Simulation summary

Mn(C3H6O)2(SCN)2 (space group P-1) by r²SCAN+rVV10 => ⟨V_Bader⟩(N) 18.3 Å³, ⟨V_Bader⟩(H) 6.4 Å³, ⟨V_Bader⟩(Mn) 10.6 Å³, ⟨V_Bader⟩(C) 9.6 Å³, ⟨V_Bader⟩(O) 16.3 Å³, ⟨V_Bader⟩(S) 30.5 Å³
CuVO4 (space group Imma) by HSE06 with spin–orbit coupling => intrinsic electrical conductivity in the a direction divided by the relaxation time at 900 K 9.6e-05 ×10¹⁸ per Ω m s, intrinsic electrical conductivity in the b direction divided by the relaxation time at 900 K 0.00032 ×10¹⁸ per Ω m s, intrinsic σ/τ along c at 900 K 2.1e-05 ×10¹⁸ per Ω m s
Y4CoCr3O12 (space group P-1), at T = 600 K by r²SCAN+U => κL,a 4.8 W/m-K, LTC along the b-axis 4.7 W/m-K, κ_lat (c axis) 4.8 W/m-K
Ca2Ag4Zn3In (space group P-4m2) by r²SCAN => energy width ΔE of the hyperbolic window 0.00 eV, average interband ε₂ between 800 and 2500 nm 43